First-principles data

NbMnSi (#62) | r²SCAN | E above hull 0.0 meV atom⁻¹ | cohesive energy 5.39 eV/atom | total DOS at the Fermi energy 0.30 per eV per atom | γ_band 2.10 mJ/(mol K²) | crystal density 6.90 g cm⁻³
Ag2MnGeSe4 (I-4) | a learned potential, harmonic, at constant volume, without any electrons' part, on a structure that the potential relaxed and DFT didn't | lattice specific heat Cv at 298 K (harmonic phonons, ML potential) 189.6 J/(mol K)
TaVB4 (11-20) surface (#191), 4.6 Å slab | PBEsol+DMFT | Sommerfeld coefficient γ 6.096 mJ/(mol K²)
Sr4GeSn (#166) | PET-OMAD-S (machine-learned potential) | lowest q = 0 optical phonon frequency ν_opt (minus sign if imaginary) 58.11 cm-1 | orientation-averaged linear thermal expansion coefficient αL(300 K) 9.196 10⁻⁶/K | Grüneisen γ(300 K) 0.666 | CP(T = 300 K) 147.84 J/(mol K) | absolute entropy at 298.15 K 280.56 J/(mol K)
V3GaC (Cmcm) | r²SCAN | E above hull 15 meV atom⁻¹ | cohesive energy 5.38 eV/atom | total DOS at the Fermi energy 0.54 per eV per atom | γ_band 6.40 mJ/(mol K²) | crystal density 6.49 g cm⁻³
Eu2Cu9In8 (R-3m) | r2SCAN, quasi-harmonic to first order, at constant pressure, with the electrons' part, if any | constant-pressure heat capacity Cp at 300 K computed with the r2SCAN functional 486 J/(mol K)
RbAuO2 (#63) | r²SCAN | phonon entropy at 50 K 21.6 J/(mol K) | phonon entropy at 100 K 50.4 J/(mol K) | phonon entropy at 200 K 92.4 J/(mol K) | phonon entropy at 298 K 123.2 J/(mol K) | phonon entropy at 600 K 185.6 J/(mol K) | phonon entropy at 1000 K 234.8 J/(mol K)
RhNi4Cu4 (110) surface (#139), 10.7 Å slab | PBEsol+DMFT | Sommerfeld coefficient γ 75.798 mJ/(mol K²)
MgO2 (#58) | r2SCAN, harmonic, at constant volume | harmonic vibrational heat capacity at 298 K calculated with r2SCAN 53.7 J/(mol K)
Ba8CuSi16 (Pm) | r²SCAN | E above hull 31 meV atom⁻¹ | cohesive energy 4.21 eV/atom | total DOS at the Fermi energy 0.16 per eV per atom | γ_band 9.2 mJ/(mol K²) | crystal density 3.71 g cm⁻³
Mg7Au2In (I4/mmm) | r²SCAN | E above hull 26 meV atom⁻¹ | cohesive energy 2.47 eV/atom | total DOS at the Fermi energy 0.33 per eV per atom | γ_band 7.8 mJ/(mol K²) | crystal density 5.19 g cm⁻³ | ΔEf with SOC -0.363 eV/atom
MgRuB (#63) | r²SCAN | E above hull 54 meV atom⁻¹ | cohesive energy 4.98 eV/atom | total DOS at the Fermi energy 0.31 per eV per atom | γ_band 2.16 mJ/(mol K²) | crystal density 5.84 g cm⁻³